First-principles data

According to SCAN, MgLaLuO4 in I4mm has a unit cell volume (14 atoms) of 174.2 Å³.